Calculated properties

* Sn2CGe (P-6m2): LDA unit cell volume (Z = 1) 79.41 Å³, volume per atom 19.85 Å³
* indium niobate (P2/c): PBE conventional cell volume (12 atoms) 149.6 Å³
* FePtNi2 (Pmmm): EAM (force field) conventional cell volume 46.15 Å³, number of formula units Z 1
* Li3CrO3H3 (R3): PBEsol volume of the conventional unit cell (hexagonal axes) 266.7 Å³, number of formula units Z 3
* double perovskite SFMO (I4/m): PBE unit cell volume 251.2 Å³, number of atoms in the cell 20
* MnNbO5 (P4/n): r2SCAN+rVV10 unit cell volume 173.7 Å³, number of atoms in the cell 14, volume per atom 12.41 Å³
* Nb5Fe (P4/mmm): PBEsol volume of the conventional unit cell 97.51 Å³, number of atoms in the cell 6
* Ca2ErTaO6 (R3): r2SCAN volume of the unit cell (hexagonal axes, 30 atoms) 398.1 Å³, volume per atom 13.27 Å³
* Rb2LiAgThO4 (Cm): MACE-MPA-0 (machine-learned potential) volume of the unit cell (Z = 2) 334.5 Å³, volume per atom 18.58 Å³
* Ni8Te3 (P-3m1): r2SCAN+rVV10 volume of the conventional unit cell (Z = 1) 165.1 Å³
* cubic SnTiO3 (Pm-3m): r2SCAN volume of the unit cell 60.02 Å³, number of atoms in the cell 5
* Co35BO35N (Pm): r2SCAN+U volume of the conventional unit cell 841.0 Å³, number of formula units Z 1
* Zn2SiTe4 (I-42m): r2SCAN+rVV10 unit cell volume (Z = 2) 417.1 Å³
* K2TaAsO6 (Fm-3m): r2SCAN unit-cell volume 454.4 Å³, number of atoms in the cell 40
* MgZrNi2 (Fm-3m): PET-OMat-S (machine-learned potential) unit-cell volume 242.9 Å³, number of atoms in the cell 16
* delta-tungsten mononitride (P-6m2): r2SCAN unit cell volume 20.50 Å³, number of atoms in the cell 2
* WC-type molybdenum mononitride: PBEsol conventional cell volume 19.77 Å³, number of atoms in the cell 2
* Nb7Rh6 (R-3m): PBEsol cell volume (hexagonal axes) 617.0 Å³, number of formula units Z 3
* ThPt3Al2 (P6/mmm): r2SCAN unit cell volume (Z = 1) 107.3 Å³
* VTiSiC3 (P3m1): HSE06 volume of the unit cell 68.62 Å³, number of formula units Z 1
* PaZrPt4 (I4mm): r2SCAN unit cell volume 224.6 Å³, number of atoms in the cell 12
* Ti4BeB2 (P21/c): r2SCAN conventional cell volume (28 atoms) 344.4 Å³, volume per atom 12.30 Å³
* cubic potassium borohydride (F-43m): SevenNet-l3i5 (machine-learned potential) volume of the unit cell 301.9 Å³, number of formula units Z 4, volume per atom 12.58 Å³
* CsAlBiH (P3m1): r2SCAN unit cell volume (4 atoms) 121.8 Å³